## BaIn5 in #191
r²SCAN with the coupling to phonons results
r2SCAN Sommerfeld coefficient: 16.05 mJ/(mol K²)

## TmTa2B6 in P6/mmm
r²SCAN with the coupling to phonons results
r2SCAN Sommerfeld coefficient: 5.88 mJ/(mol K²)

## CaTi2N3 in #71
r²SCAN with the coupling to phonons results
r2SCAN Sommerfeld coefficient: 7.67 mJ/(mol K²)

## DyIr2Si2 in #129
r²SCAN with the coupling to phonons results
r2SCAN Sommerfeld coefficient: 7.98 mJ/(mol K²)

## Er4CdS2 in #63
r²SCAN with the coupling to phonons results
r2SCAN Sommerfeld coefficient: 13.41 mJ/(mol K²)

## Na4B5C5 in #8
r²SCAN with the coupling to phonons results
r2SCAN Sommerfeld coefficient: 13.62 mJ/(mol K²)

## CaRhAs2 in Pnma
r²SCAN with the coupling to phonons results
r2SCAN Sommerfeld coefficient: 5.82 mJ/(mol K²)

## Pd5Al3 in Pbam
r²SCAN with the coupling to phonons results
r2SCAN Sommerfeld coefficient: 8.34 mJ/(mol K²)

## Ti3AlO in Cmcm
r²SCAN with the coupling to phonons results
r2SCAN Sommerfeld coefficient: 8.76 mJ/(mol K²)

## Co2Be9Al in P-4m2
r²SCAN with the coupling to phonons results
r2SCAN Sommerfeld coefficient: 8.57 mJ/(mol K²)

## Ti4TaN5 in I4/m
r²SCAN with the coupling to phonons results
r2SCAN Sommerfeld coefficient: 18.00 mJ/(mol K²)

## Tb3Al in #194
r²SCAN with the coupling to phonons results
r2SCAN Sommerfeld coefficient: 17.37 mJ/(mol K²)